orthorhombic ZrTaMo4 [Cmmm] by WC => mean density of states in a window of roughly ±0.2 eV centred on EF 0.537 states/eV per atom
monoclinic La2ZnSi [P21/m], (010) surface plane, 10.3 Å film by HSE06 hybrid DFT => mean density of states in a window of roughly ±0.2 eV centred on EF 0.724 states/eV per atom
orthorhombic CoFe5 [Amm2], +0.8% uniaxial strain along [100] by r2SCAN meta-GGA => mean density of states in a window of roughly ±0.2 eV centred on EF 0.978 states/eV per atom, degree of spin polarisation around EF -75.01 %, largest on-site spin moment 2.609 μB
tetragonal Zr2MoCu [P4/mmm] by HSE06 hybrid DFT => mean density of states in a window of roughly ±0.2 eV centred on EF 0.697 states/eV per atom, mean Fermi speed 4.363 10⁵ m/s